Simulation summary

* orthorhombic BaCaZr2O6 in Imm2: r2SCAN electrons per atom (filled shells, Ba 5p) 5.9, band centre from the valence band top (filled shells, Ba 5p) -10.08 eV, electrons per atom (filled shells, Zr 4d) 1.8, band centre from the valence band top (filled shells, Zr 4d) -2.65 eV, electrons per atom (filled shells, O 2p) 5.1, band centre from the valence band top (filled shells, O 2p) -1.59 eV
* germanium (Ge), Sb_Ge-Al_Ge associate: HSE06 (remark: shallow levels aren't counted) only stable charge 0 e
* rhombohedral GeSc2Te4 in R-3m, +0.5% biaxial strain in the (0001) plane: r2SCAN+rVV10 lattice constant a 4.172 Å, lattice constant c 40.79 Å, density 5.452 g/cm³, mean distance to the nearest neighbour 2.892 Å, shortest distance from Te to its first shell of neighbours 2.836 Å, longest distance from Te to its first shell of neighbours 3.072 Å
* triclinic Sc(NH3)2Br3 in P-1: r2SCAN+rVV10 electrons per atom (filled shells, Sc 3d) 1.3, band centre from the valence band top (filled shells, Sc 3d) -1.90 eV, electrons per atom (filled shells, N 2p) 4.3, band centre from the valence band top (filled shells, N 2p) -5.11 eV, electrons per atom (filled shells, H 1s) 0.4, band centre from the valence band top (filled shells, H 1s) -6.40 eV